First-principles data

RPBE gives a (0 0 1)-oriented CdPPd5 surface (P4/mmm) an adsorption energy of H by RPBE of -0.28 eV.